DFT results

When InBP2 in R3m, No. 160 is calculated with DFT-r2SCAN (remark: doubtful: it includes the strain energy of another functional's geometry), the formation enthalpy is 0.07 eV/atom.
When NaLi2Sm2Tl4 in I4/mmm, No. 139 is calculated with DFT-r2SCAN, the formation enthalpy is -0.34 eV/atom.
We ran r2SCAN+rVV10 on AgVI3 in R-3, No. 148 and found that its formation enthalpy is -0.59 eV/atom.
We ran DFT-PBEsol on Ba3ZnCd2 in P-3m1 and found that its formation enthalpy is -0.25 eV/atom.
We ran r2SCAN+rVV10 on LaPt2Al3 in P6/mmm, No. 191 and found that its formation enthalpy is -1.03 eV/atom.
When Ba(BH4)I in R3m is calculated with DFT-r2SCAN, the formation enthalpy is -0.82 eV/atom.
When CoCuBe2 in Fm-3m, No. 225 is calculated with DFT-r2SCAN, the formation enthalpy is -0.17 eV/atom.
We ran revPBE+D3(BJ) on AlB5As6 in P-6m2 and found that its formation enthalpy is 0.70 eV/atom.